Computed values

DFT (PBE) gives NaTl2YF6 in Fm-3m, no. 225 a cell volume of 726.8 Å³ and a number of atoms in the cell of 40. DFT (PBE) predicts that δ′-NbN in P6_3/mmc, no. 194 has a unit cell volume of 42.60 Å³ and a number of formula units Z of 2.